Computed values

RPA@r2SCAN predicts that cubic silicon monoselenide (SiSe) [F$\bar{4}$3m] has a structural energy difference relative to the Cmc21 form of 911.0 meV per atom.